{"formula": "Pd3HgH", "sg": "Pm-3m", "xc": "r2SCAN", "interband ε_2 at 0.5 eV": 23, "interband ε_2 at 0.75 eV": 16, "interband ε_2 at 1 eV": 18, "interband ε_2 at 1.25 eV": 21, "interband ε_2 at 1.5 eV": 24, "interband ε_2 at 2 eV": 18}
{"formula": "Sr2FeCrAsO3", "sg": "P4/nmm", "xc": "r2SCAN", "elastic constant C11 [GPa]": 205, "elastic constant C12 [GPa]": 69.6, "elastic constant C13 [GPa]": 55.0, "elastic constant C33 [GPa]": 127, "elastic constant C44 [GPa]": 62.0, "elastic constant C66 [GPa]": 81.2}